First-principles data

KAsTeO6 (Imma) by r2SCAN+rVV10 => total magnetic moment 0.00 μB/formula unit
Ba2TiMnSe6 (P-3m1) by LDA (remark: not the ground state) => total magnetic moment 2.76 μB/formula unit
Y4RhCd (F-43m) by r2SCAN => total magnetic moment 0.00 μB/formula unit
CuAlI4 (P-42c) by PBE => total magnetic moment 0.00 μB/formula unit
UCuGa (P63/mmc) by LDA (remark: other calculations of this phase find no net moment) => total magnetic moment 2.14 μB/formula unit
MnGaGe (P4/nmm) by vdW-DF (remark: other calculations of this phase find no net moment) => total magnetic moment 2.39 μB/formula unit
LiScSeS (R3m) by r2SCAN => total magnetic moment 0.00 μB/formula unit
Ba4ZnTiOs2O12 (R-3m) by r2SCAN => total magnetic moment 0.00 μB/formula unit
Co5Ru3 (Cmmm) by r2SCAN => total magnetic moment 12.47 μB/formula unit
MgCo2Be8Si (I-42d) by r2SCAN => total magnetic moment 0.00 μB/formula unit
La3Cr2N6 (I4/mmm) by vdW-DF (remark: doubtful; other calculations of this phase find no net moment) => total magnetic moment 2.04 μB/formula unit
ThCoBi (F-43m) by r2SCAN => total magnetic moment 0.00 μB/formula unit
OsF2I2 (Cmmm) by HSE06 => total magnetic moment 0.00 μB/formula unit
Nd2Fe14Co3C3 (R-3m) by r2SCAN (remark: 4f moments left out) => total magnetic moment 41.76 μB/formula unit
Sr2AlH4I3 (P2_1) by r2SCAN+rVV10 => total magnetic moment 0.00 μB/formula unit
Ti2V3Ni (R-3m) by r2SCAN => total magnetic moment 0.00 μB/formula unit
NiAs-type BeTe (P6_3/mmc) by r2SCAN+rVV10 => total magnetic moment 0.00 μB/formula unit
cubic spinel ZnGa2O4 by r2SCAN+rVV10 => total magnetic moment 0.00 μB/formula unit
Cr3MnP4O16 (Pm) by r2SCAN => total magnetic moment 13.01 μB/formula unit
InCr4S8 (F-43m) by r2SCAN => total magnetic moment 11.00 μB/formula unit
TiO(SO4) (Pnma) by r2SCAN+rVV10 => total magnetic moment 0.00 μB/formula unit
Gd2Rh5B4 (Fmmm) by PBE+U => total magnetic moment 14.61 μB/formula unit
pyrite CoS2 by r2SCAN => total magnetic moment 1.00 μB/formula unit
Cs5K3BaTi2O9 (P-1) by r2SCAN => total magnetic moment 0.00 μB/formula unit